Simulation summary

At the DFT-r2SCAN level, AlCuMg [Cmcm, No. 63] shows a density of 4.09 g/cm³, an energy above competing phases of -8 meV/atom, a cohesive energy of 3.28 eV/atom and a states at Fermi level of 0.19 per eV per atom. At the HSE06@PBE level, calcite (calcium carbonate) (at a pressure of 20 GPa) shows a theoretical smallest direct gap of 7.489 eV. At the r2SCAN+U level, Pd2CoF6 [P42/mnm, No. 136] shows a largest atomic moment of 2.61 μB, a magnetisation of 0.00 T and a lead of parallel spins over the best other order of -56 meV per magnetic atom. According to DFT-HSE06, yttrium oxysulphate [C2/c, No. 15] has a theoretical least direct gap of 7.05 eV. At the DFT-PBE level, LuScP2O8 [I-4m2] shows a mean electron effective mass of 3.28 m_e. At the DFT-PBEsol level, Pb2InTl [P4/mmm, No. 123] shows a logarithmic mean energy of the phonons that couple of 4.7 meV, a London penetration depth without defects of 36 nm, a coherence length without defects of 180 nm, a spread of the superconducting gap over the Fermi surface of 27 % and a product of λ and the phonons' mean square energy of 40 meV². At the RPBE against the same mixture level, jadeite (AlNaSi2O6) (compare: mixture) shows an energy in RPBE above the mixture of its competing phases of 71 meV per atom. At the MACE-MPA-0 (machine-learned potential) level, TiSnPb2O6 [P4mm, No. 99] shows a lowest optical phonon at the zone centre (negative if imaginary) of 26.07 cm⁻¹.